First-principles data

According to HSE, H in an interstitial position in Ba4Ga2O7 (space group P2_1/c, no. 14) has a (+/-) transition level above the valence band of 3.46 eV and a (+/-) transition level below the conduction band of 1.58 eV.

According to HSE, Ti in an interstitial position in hawleyite (CdS) has a (4+/3+) transition level above the valence band of 0.30 eV, a (4+/3+) transition level below the conduction band of 1.81 eV, a (3+/2+) triple donor level above the valence band of 1.19 eV and a (3+/2+) triple donor level below the conduction band of 0.92 eV.